r²SCAN+U predicts that Pb2WO5 (C2/m) has a B0 of 35 GPa. r2SCAN meta-GGA gives YRhO3 (Pnma) a specific heat cv at 298 K of 0.401 J g⁻¹ K⁻¹. HSE06 hybrid DFT predicts that Sr2InZrS5 (Cmc21) has a computed energy gap of 0.56 eV. r2SCAN meta-GGA predicts that Ba2PdSi3 (Fmmm) has an occupation n_5p per Ba atom of 6.0, a barycentre of the filled part of the Ba 5p band referenced to the Fermi energy of -13.41 eV, an occupation n_4d per Pd atom of 9.4, a barycentre of the filled part of the Pd 4d band referenced to the Fermi energy of -2.98 eV, an occupation n_3p per Si atom of 3.3 and a barycentre of the filled part of the Si 3p band referenced to the Fermi energy of -2.50 eV. r²SCAN+U predicts that FeTiF6 (C2) has an energy above the convex hull of 9 meV/atom and a ρ of 3.55 g cm⁻³. r2SCAN meta-GGA predicts that La3Ni2Ga4 (C2/m) has an electronic density of states at the Fermi level N(EF) of 0.67 per eV per atom. rVV10 predicts that SnSb2S2Te2 (R3m) has an atomic volume of 29.5 Å³/atom. r²SCAN+rVV10 predicts that the (102) surface of NbV3O10 (P-4m2) (ending in 2 O (out of NbO3) over V (out of VO), O, VO (out of VO3) and 2 O and, on the other side, ending in 2 O (out of VO3) over V, O (out of VO), NbO (out of NbO3) and 2 O) has a γ_avg of 0.34 J m⁻² and a mean direction-averaged surface stress (tensile positive) of 0.9 N/m.